Calculated properties

At the PBE level, Be1 Mg1 Si1 in No. 194 shows a net moment of 0.00 μB/formula unit.
At the r²SCAN level, TiW2B4 in Pmma shows a net moment of 0.00 μB/formula unit.
According to r²SCAN, Ni3 Ti1 in No. 194 has a net moment of 0.00 μB/formula unit.
At the r²SCAN level, Mg6Rh4Pt2Al in I4/mmm shows a net moment of 0.00 μB/formula unit.